compound, space group, method, result
TaV4P5, P-6m2, r2SCAN meta-GGA, volume 13.8 Å3/atom
HgZnO2, P-4m2, optB86b-vdW, magnetization M 0.00 Bohr magnetons per atom